Calculated properties

## As1 S3 Sr1 (P1, no. 1)
r2SCAN+rVV10 results
rigidity modulus: 7.2 GPa
E-modulus: 19.7 GPa
transverse contraction ratio: 0.37
calculated density: 3.12 g/cm^3
hydrostatic bulk modulus: 22.9 GPa
universal anisotropy index A^U: 6.5

## Si1 Ta4 Te4 (Pbam, no. 55)
r2SCAN results
rigidity modulus: 13 GPa
E-modulus: 33 GPa

## As3 Cs6 In1 (P21/m, no. 11)
r2SCAN+rVV10 results
rigidity modulus: 9.8 GPa
E-modulus: 24.8 GPa
transverse contraction ratio: 0.26
calculated density: 4.84 g/cm^3
hydrostatic bulk modulus: 17.5 GPa
universal anisotropy index A^U: 0.32

## Ca5 O6 Pd1 (C2/m, no. 12)
r2SCAN results
rigidity modulus: 76.2 GPa
E-modulus: 190 GPa
transverse contraction ratio: 0.24
calculated density: 4.19 g/cm^3
hydrostatic bulk modulus: 124 GPa
universal anisotropy index A^U: 0.11

## Mn2 Si1 (Pnma, no. 62)
r2SCAN results
rigidity modulus: 74 GPa
E-modulus: 189 GPa

## YCuGa2 (Cmcm)
r2SCAN results
rigidity modulus: 45.5 GPa
E-modulus: 118 GPa
transverse contraction ratio: 0.29
calculated density: 6.64 g/cm^3
hydrostatic bulk modulus: 94.4 GPa
universal anisotropy index A^U: 1.1

## As2 K2 Ni1 (Cmcm, no. 63)
r2SCAN+rVV10 results
rigidity modulus: 15.2 GPa
E-modulus: 38.3 GPa
transverse contraction ratio: 0.26
calculated density: 3.71 g/cm^3
hydrostatic bulk modulus: 26.3 GPa
universal anisotropy index A^U: 0.98

## Ba1 Mg2 S3 (Cmcm, no. 63)
r2SCAN+rVV10 results
rigidity modulus: 29 GPa
E-modulus: 74 GPa

## Ge1 In1 S5 Sr2 (Cmc21, no. 36)
r2SCAN results
rigidity modulus: 24.7 GPa
E-modulus: 63.2 GPa
transverse contraction ratio: 0.28
calculated density: 4.07 g/cm^3
hydrostatic bulk modulus: 45.9 GPa
universal anisotropy index A^U: 1.1

## C8H18N3OP (P-1)
r2SCAN+rVV10 results
rigidity modulus: 5.9 GPa
E-modulus: 15.2 GPa
transverse contraction ratio: 0.28
calculated density: 1.28 g/cm^3
hydrostatic bulk modulus: 11.2 GPa
universal anisotropy index A^U: 2.3

## B1 C4 N4 Tl1 (I41/a, no. 88)
r2SCAN+rVV10 results
rigidity modulus: 9 GPa
E-modulus: 22 GPa

## C1 N1 Sc1 Ti1 (R3m, no. 160)
r2SCAN results
rigidity modulus: 173 GPa
E-modulus: 415 GPa